Computed values

When Cu2La3O8Yb (P4mm) is calculated with r2SCAN meta-GGA, the electron eff. mass (ab plane) is 0.52 m_e.